Compound; Symmetry; Method; Result
Ba₄AlSi₃; Pmm2, orthorhombic; r2SCAN; "plasma frequency 1.69 eV; rms Fermi velocity 3.44 ×10⁵ m/s; resistivity times mean free path 69.4 ×10⁻¹⁶ Ω m²; lowest plasma frequency 0.51 eV; highest plasma frequency 2.41 eV; resistivity times mean free path along best axis 39.2 ×10⁻¹⁶ Ω m²"
cubic NiAl (110) on top of orthorhombic BaI₂ (001); -; r2SCAN+rVV10; "shortest distance across 2.67 Å; interface dipole 1.15 eV"